Simulation summary

formula  symmetry  system  method  remark  result
Ti2TaNbRu4  #123  neutral boron at an interstitial site, supercell size: 32 atoms, reference: pure elements  SevenNet-0 (machine-learned potential)  -  defect formation energy 0.9 eV
Si3H  -  sheet, 2L, parallel, top-layer H over bottom-layer Si  rev-vdW-DF2  -  ionization energy 4.8 eV
TmPt4In  #216  -  DFT-PBE  -  shear modulus 58 GPa; Young's modulus 156 GPa
RhIr3S6  #146  -  DFT-r2SCAN  -  density 8.84 g/cm³; energy above competing phases -4 meV/atom; cohesive energy 4.99 eV/atom
NaCu3Te2  #166  -  DFT-r2SCAN  -  density 6.29 g/cm³; energy above competing phases 59 meV/atom; cohesive energy 3.17 eV/atom
ZrCoB4  Cmmm  -  DFT-r2SCAN  -  largest atomic moment 0.47 μB; magnetisation 0.00 T; size of the spin polarisation at Fermi level 0.0 %; lead of parallel spins over the best other order -1 meV per magnetic atom
La2C3  #12  -  r2SCAN+rVV10  -  net moment 0.0 μB/atom
Cs2Pt3Po4  #12  -  r2SCAN+rVV10  -  net moment 0.0 μB/atom
Rb2Pd(NO2)2Cl2  #64  -  DFT-HSE06  -  energy of formation -1.0 eV/atom
Co2CrTe4  #12  -  DFT-r2SCAN  -  largest atomic moment 3.31 μB; magnetisation 0.33 T; size of the spin polarisation at Fermi level 60 %; lead of parallel spins over the best other order 12 meV per magnetic atom
CsThNi4Ge4  #123  -  r2SCAN+rVV10  -  density 7.42 g/cm³; energy above competing phases 146 meV/atom; cohesive energy 4.69 eV/atom; states at Fermi level 0.75 per eV per atom
Ga3P2As  #119  -  DFT-r2SCAN  -  calculated smallest direct gap 1.785 eV
WS2 with Nb impurities at 10^20.3 cm⁻³, grown at 1100 °C under conditions corresponding to 0.7 on a scale from anion-poor (0) to anion-rich (1)  -  -  Ours   (r2SCAN)  an upper limit  log10 of the compensating charge per cm³ 12
zircon-type YVO4  -  -  r2SCAN, averaged at 300 K  -  mean hole mass 4.15 mₑ
CsBF4  #85  -  DFT-r2SCAN  -  energy above competing phases 8 meV/atom
Ca2BiF7  #44  compare: mixture  LDA against the same mixture  -  energy in LDA above the mixture of its competing phases 53 meV per atom